Calculated properties

Calculations on LaScTe<sub>3</sub> [Pnma, No. 62] (at 600 K) with r2SCAN+rVV10 yield a percentage ratio of third-order to harmonic forces under classical thermal sampling of 27, a percent 4-phonon contribution to τ⁻¹ of heat-carrying phonons of 22 and a coherence contribution to lattice thermal conductivity in percent of 33.
With r²SCAN, we obtain for NaH<sub>2</sub>PO<sub>4</sub>·2H<sub>2</sub>O [P2<sub>1</sub>2<sub>1</sub>2<sub>1</sub>, No. 19] a C44 of 18.2 GPa, a C55 of 20.5 GPa and a C66 of 10.6 GPa.
Calculations on a Cu<sub>Mg</sub> center in Cu<sub>2</sub>MgO<sub>4</sub> [I4<sub>1</sub>/a, No. 88] with r2SCAN with HSE06 band edges yield a (+3/+1) transition level above the valence band of 0.16 eV and a (+3/+1) transition level below the conduction band of 1.96 eV.
Calculations on Sr6Au2NS [P21/c] with r2SCAN+rVV10 yield a shortest Sr–N distance of 2.58 Å, a shortest Sr–S distance of 2.92 Å and a shortest Sr–Au distance of 3.19 Å.
With r²SCAN, we obtain for VCr<sub>2</sub>Rh<sub>5</sub> [I4/mmm, No. 139] a compression modulus of 216 GPa.
Calculations on Li2HfIn3 [P4/mmm] with PET-OMAD-S (machine-learned potential) yield a cell volume per atom of 19.1 Å³/atom.
With r2SCAN+rVV10, we obtain for Ti3V2Ge3 [P63/mcm] a highest magnetic moment on any atom of 1.06 μ_B, a saturation magnetization of 0.00 T, an absolute spin polarisation at the Fermi level of 0.00 % and an energy of the lowest non-ferromagnetic order relative to the ferromagnetic state of -46 meV per magnetic atom.
With r²SCAN, we obtain for MgTiN<sub>2</sub> [Pnma, No. 62] an E<sub>f</sub> of -1.53 eV per atom.
Calculations on Ba<sub>2</sub>Au<sub>2</sub>Al<sub>6</sub>Si<sub>3</sub> [I4mm, No. 107] with r²SCAN yield a ratio of absorption cross-section to particle volume for a small sphere suspended in water at wavelengths of 400 to 700 nm of 12 μm²/μm³ and a ratio of absorption cross-section to particle volume for a small sphere suspended in water at wavelengths of 700 to 1350 nm of 5.3 μm²/μm³.
With r2SCAN+rVV10, we obtain for lead diselenide (PbSe<sub>2</sub>) [Pa-3, No. 205] a C11 of 61.1 GPa, a C12 of 34.3 GPa and a C44 of 5.2 GPa.
With r²SCAN, we obtain for Sc<sub>3</sub>Mg<sub>2</sub>Os [P-3m1, No. 164] a cell volume per atom of 19.8 Å³/atom.
With r2SCAN + SOC, we obtain for valence-band holes in famatinite (Cu<sub>3</sub>SbS<sub>4</sub>) (remark: The undoped crystal's own electrons and holes change the coefficient by 10 μV/K or more up to 10²¹ per cm³ at 300 K, up to 10²¹ at 600 K and up to 10²¹ at 900 K, and the second set's often at heavier doping and lower temperature too. Those values hang on the overlap, and on giving electrons and holes the same relaxation time. r2SCAN can close a real gap. HSE06 gives these bands a gap of 0.43 eV) a Seebeck coefficient α for a doping density of 1e+18/cm³ at room temperature of 32 μV/K, a Seebeck coefficient α for a doping density of 1e+19/cm³ at room temperature of 32 μV/K, a Seebeck coefficient α for a doping density of 1e+20/cm³ at room temperature of 40 μV/K and a Seebeck coefficient α for a doping density of 1e+21/cm³ at room temperature of 48 μV/K.
With r2SCAN+rVV10 shifted to the HSE06 gap, we obtain for Cu<sub>2</sub>CrS<sub>4</sub> [I-42m, No. 121] a theoretical absorption onset relative to the band gap of 0.39 eV, a direct-transition absorption onset at α = 10 × 10⁴ cm⁻¹ of 1.76 eV, a direct optical absorption coefficient α at λ = 589 nm of 25 per μm and a theoretical maximum power conversion efficiency of a 0.5 μm thick solar cell from direct absorption of 21.5 %.
Calculations on K<sub>4</sub>Li<sub>2</sub>TiGe<sub>4</sub>O<sub>13</sub> [P4nc, No. 104] with r²SCAN yield a mean Bader basin volume V<sub>Bader</sub> of K of 19.7 Å³, a mean Bader basin volume V<sub>Bader</sub> of Li of 3.0 Å³, a mean Bader basin volume V<sub>Bader</sub> of Ti of 7.9 Å³, a mean Bader basin volume V<sub>Bader</sub> of Ge of 8.0 Å³ and a mean Bader basin volume V<sub>Bader</sub> of O of 17.1 Å³.
With r²SCAN, we obtain for Ca<sub>8</sub>MgN<sub>4</sub> [I4/m, No. 87] a N NQCC (absolute value) of 0.591 MHz and a highest zero-field quadrupole resonance frequency of the N nuclei of 0.517 MHz.
Calculations on Bi<sub>6</sub>SeO<sub>12</sub> [R-3, No. 148] with r²SCAN yield an electron Fröhlich coupling constant of 3.09, an electron polaron binding energy of 170 meV, a hole Fröhlich coupling constant of 2.93, a polaronic binding energy of a hole of 162 meV and an effective longitudinal optical phonon frequency of 53 meV.
Calculations on the (10-14) surface of Y<sub>3</sub>Mn<sub>2</sub>Sb<sub>3</sub>O<sub>14</sub> [R-3m, No. 166] (terminated by a half-occupied layer of O over 3 O, from the bulk band edges) with r2SCAN+U yield a valence band maximum below the vacuum level of 5.72 eV.
With r²SCAN, we obtain for Ra<sub>2</sub>AgF<sub>6</sub> [Cmce, No. 64] an effective density of states at the valence band edge at room temperature of 3.5e+20 per cm³, an energy separation to the next valence band of the same spin of 0.00 eV and a separation of the valence-band edges of the two spin channels of 0.28 eV.
With r2SCAN+rVV10, we obtain for ordered Ba<sub>0.25</sub>Sr<sub>0.75</sub>S [Cmmm, No. 65] (at 600 K) a κ<sub>lat</sub> (a axis) of 3.2 W/m-K, a b-axis lattice thermal conductivity of 3.0 W/m-K and a LTC along the c-axis of 3.7 W/m-K.
Calculations on Ta<sub>3</sub>B<sub>2</sub> [P4/mbm, No. 127] with r²SCAN yield a CIE L* of 77, a CIE a* of 0.00, a CIELAB b* (+ yellow, − blue) of 2 and a CIELAB chroma of 2.
Calculations on Fe<sub>2</sub>B(211) [I4/mcm] on a Si(110) [Fd-3m] substrate with r2SCAN+rVV10 with HSE06 band edges (remark: this method failed a lab check: a barrier's change between two metals on one substrate) yield an E<sub>c</sub> − E<sub>F</sub> at the interface of 0.49 eV and an E<sub>F</sub> − E<sub>v</sub> at the interface of 0.62 eV.
With r²SCAN, we obtain for Ca5P8 [C2/m] (at 600 K) a phonon thermal conductivity (κ<sub>ph</sub>) of 2.6 W/m-K, an isotopically pure lattice thermal conductivity of 2.6 W/m-K, a phonon thermal conductivity for a grain size of 100 nm of 2.1 W/m-K, a lattice contribution to the thermal diffusivity of 1.4 mm²/s, a volumetric heat capacity at constant volume of 1.78 MJ/(m³ K) and a heat-capacity-weighted anharmonic linewidth (% of frequency) of 2.8.
Calculations on CsKCaI<sub>4</sub> [I4mm, No. 107] with HSE06 yield a theoretical VBM–CBM gap of 4.64 eV.
With r²SCAN, we obtain for Sr<sub>2</sub>Ir<sub>3</sub>AgSn<sub>4</sub> [P-4m2, No. 115] a shortest Ir–Sn distance of 2.61 Å, a shortest Ag–Sn distance of 2.71 Å and a shortest Sr–Sn distance of 3.51 Å.
With HSE06, as a correction to r2SCAN+rVV10, we obtain for the (0001) surface of Mg<sub>2</sub>TeCl<sub>2</sub> [R-3m, No. 166] a surface HSE06 ionisation potential (IP) of 4.98 eV and an E<sub>vac</sub> − E<sub>CBM</sub> (HSE06, most stable face) of 2.97 eV.
Calculations on Y<sub>3</sub>Pd<sub>7</sub>Ag<sub>2</sub> [R-3m, No. 166] with r²SCAN yield a density of states at the Fermi energy of 0.39 per eV per atom.
With r²SCAN, we obtain for Zr2Ta3C4O [R-3m] a shear modulus G of 171 GPa and a Young's modulus of 424 GPa.
Calculations on InGa<sub>3</sub>AsBi<sub>3</sub> [R3m, No. 160] with PET-OMAD-S (machine-learned potential) yield a softest optical mode frequency at q = 0 (negative if unstable) of 18.67 cm⁻¹.
With r²SCAN, we obtain for Nb5In2 [C2/m] an imaginary part of the interband dielectric function at 3 eV of 19 and an imaginary part of the interband dielectric function at 5 eV of 11.
Calculations on RhC<sub>6</sub>N<sub>6</sub>H<sub>3</sub> [P-31m, No. 162] with GGA-PBEsol yield a compression modulus of 51 GPa.
Calculations on Ti<sub>3</sub>Co<sub>2</sub>Cu<sub>2</sub> [I4/mmm, No. 139] with MACE-MPA-0 (machine-learned potential) yield a compression modulus of 154 GPa.
With r²SCAN, we obtain for stannite CuZn<sub>2</sub>GaSe<sub>4</sub> (remark: signs depend on the cell's orientation) a bare electronic contribution to r<sub>63</sub> of -2.14 pm/V and a bare electronic contribution to r<sub>41</sub> of -2.18 pm/V.